Computed values

1. YPdGa (Pnma, #62): r²SCAN total solar absorptance of a smooth, flat surface 40 %, localized surface plasmon resonance quality factor −ε<sub>1</sub>/ε<sub>2</sub> at 350 nm 0.00, R(350 nm) 38 %, daylight transmittance at a film thickness of 10 nm 37 %, difference in %R between polarizations (λ = 350 nm) 3 points, second-highest principal plasma energy divided by the highest 0.99
2. RuCuAl<sub>2</sub> (P4/mmm, #123): PET-OMat-S (machine-learned potential) softest optical mode frequency at q = 0 (negative if unstable) 140.9 cm⁻¹